Computed values

MS0 run on SrTa2O6 (space group P-31m, No. 162) (remark: doubtful) finished: harmonic average of the effective mass of holes over crystal directions = 5.073 m_e
r²SCAN run on Ca2Pd3PtSi4 (space group P-4m2) finished: volume-specific absorption cross-section σ_abs/V of a small sphere in H₂O (400–700 nm) = 34 μm²/μm³, volume-specific absorption cross-section σ_abs/V of a small sphere in H₂O (700–1350 nm) = 4.3 μm²/μm³
r2SCAN+U run on ordered Mg0.5Zn0.5MnO3 (space group R3, No. 146) finished: energy above the ground-state hull = 2 meV/atom, mass per unit volume = 5.05 g cm⁻³
r2SCAN+rVV10 with HSE06 band edges run on Sr2Ta2O7(010) covered by SrTiO3(110) finished: valence-band offset (film minus the substrate) = 0.813 eV, conduction-band offset (film minus the substrate) = -0.209 eV
r2SCAN+rVV10 run on ScPd3(110) on ZrOS(110) (remark: this method failed a lab check: work of separation) finished: ideal work of separation (W_sep) = 1.81 J m⁻²
r2SCANh run on ScAlO3 perovskite finished: single-crystal elastic constant C33 = 424 GPa, single-crystal elastic constant C44 = 130 GPa, single-crystal elastic constant C66 = 173 GPa
AM05 run on ScInAl2N4 (space group P4/mmm) (remark: doubtful: it includes the strain energy of another functional's geometry) finished: enthalpy of formation = -0.8 eV per atom
r2SCAN+rVV10 run on MoSi2(001) on RuSi(100) finished: shortest interfacial contact distance = 2.26 Å, interfacial dipole energy = -0.0193 eV
r²SCAN run on Sc4Ir3In (space group P4/mmm, No. 123) finished: volume-specific absorption cross-section σ_abs/V of a small sphere in H₂O (400–700 nm) = 19 μm²/μm³, volume-specific absorption cross-section σ_abs/V of a small sphere in H₂O (700–1350 nm) = 5.7 μm²/μm³
r2SCAN+U run on Sr2CoSbO6 (space group P21/c) finished: average Bader charge of Sr = 1.63 e, average Bader charge of Co = 1.79 e, average Bader charge of Sb = 3.04 e, average Bader charge of O = -1.35 e
r2SCAN+U run on CoFe3(PO4)4 (space group Pm) finished: Co magnetic moment = -2.99 μ_B
HSE06+SOC run on CuScSeS (space group C2/m, No. 12), positive charge carriers (holes) finished: thermopower at 300 K for a doping level of 1e+18 cm⁻³ = 394 μV K⁻¹, thermopower at 300 K for a doping level of 1e+19 cm⁻³ = 207 μV K⁻¹, thermopower at 300 K for a doping level of 1e+20 cm⁻³ = 83 μV K⁻¹, thermopower at 300 K for a doping level of 1e+21 cm⁻³ = 53 μV K⁻¹
r²SCAN run on La5PdAu2 (space group Pbam) finished: real part of the relative permittivity at 633 nm = -10, imaginary relative permittivity (2nk) at 633 nm = 16
HSE06 run on BaNi3(CO3)4 (space group R32, No. 155) finished: maximum magnitude of the atomic-sphere moment μ(Ni) = 1.74 μ_B
r²SCAN run on V5Mo4Re (space group P4/mmm, No. 123) finished: density of states at the Fermi level with spin-orbit coupling = 0.54 per eV per atom
r2SCAN+rVV10 run on amorphous 62.8SiO2·13.4B2O3·20.9CaO·2.9Al2O3 (remark: a learned potential made the glass) finished: harmonic specific heat at 100 K = 0.286 J/g·K, harmonic specific heat at 150 K = 0.438 J/g·K, harmonic specific heat at 200 K = 0.564 J/g·K, harmonic specific heat at 250 K = 0.670 J/g·K, harmonic specific heat at 300 K = 0.758 J/g·K, harmonic specific heat at 400 K = 0.894 J/g·K
r²SCAN run on HfSiO4 (space group I41/amd), interstitial H next to interstitial H finished: ε(2+/0) − Ev = 2.93 eV, ε(0/2-) − Ev = 4.63 eV
r²SCAN run on K2PbP4O12 (space group I-4, No. 82) finished: highest longitudinal-optic (LO) polar mode frequency = 1314 cm-1
PBEsol run on AlIrF6 (space group R-3, No. 148) finished: enthalpy of formation = -2.4 eV per atom
r²SCAN run on Na2MgSn2S6 (space group C2/m, No. 12) finished: mean Na Bader volume = 9.6 Å³, mean Mg Bader volume = 5.8 Å³, mean Sn Bader volume = 14.3 Å³, mean S Bader volume = 31.5 Å³
r²SCAN run on crystalline Ti3AlC4 on ZrO2 (remark: a learned potential made the glass) finished: vacuum WF of the gate electrode with the dielectric removed = 4.378 eV, work of separation with slabs frozen at the interface geometry = 4.030 J m⁻²
r2SCAN+rVV10 run on K3LaBi2Te6 (space group C2/m) finished: calculated bandgap energy = 2.2 eV
HSE06+SOC run on junction between Zn0.4375Mg0.5625Se0.4375Te0.5625 and ZnTe on ZnTe(001) finished: conduction-band offset (second layer minus the first layer) = 0.298 eV, valence-band offset (first layer minus the second layer) = -0.693 eV, calculated Eg(first layer) = 2.384 eV, calculated Eg(second layer) = 1.989 eV
SCAN run on RbLiSnCl6 (space group P312, No. 149) (remark: doubtful: it includes the strain energy of another functional's geometry) finished: enthalpy of formation = -1.6 eV per atom
r2SCAN, with independent particles run on La3Pt8Ga3 (space group C2/m), gap: HSE06, wavelength: 193, period: 40, width: 12, height: 150 finished: film refractive index at 193 nm = 1.56, optical constant k of the film at 193 nm = 1.82
r2SCAN+rVV10 run on CsSeCN (space group Pnma, No. 62) finished: incompressibility = 16 GPa
r²SCAN run on Hf4Ni15Ga (space group P4/mmm, No. 123) finished: mean Hf Bader volume = 11.9 Å³, mean Ni Bader volume = 12.4 Å³, mean Ga Bader volume = 11.2 Å³
r2SCAN+rVV10 run on amorphous Si0.62Al0.38O1.431N0.253 (remark: a learned potential made the glass; the cells have voids) finished: dens. = 2.67 g cm⁻³
r²SCAN run on Sc6Pd7Al16 (space group Fm-3m) finished: mass per unit volume = 5.03 g cm⁻³, energy above the lowest-energy combination of other phases = 6 meV/atom, E_coh = 4.57 eV per atom, N(EF) = 0.49 per eV per atom
r²SCAN run on Ti5CoZn4 (space group P4/mmm, No. 123) finished: log-log slope of magnetic moment versus volume = 1.14, incompressibility K = 121 GPa
HSE06 run on K3SbO4 (space group P2/c, No. 13) finished: calculated bandgap energy = 3.7 eV
r2SCAN+U+rVV10 run on MgV2I6 (space group C2/m, No. 12) finished: TN = 19 K, T_MFA = 33 K, paramagnetic Curie temperature θp = 25 K, magnon bandwidth W = 8.5 meV, maximum spin-wave velocity = 1.0 km s⁻¹, min. magnon speed = 0.38 km s⁻¹